ordered Hf0.8Zr0.2C (I4/mmm) by PBEsol => average volume per atom 12.3 Å^3/atom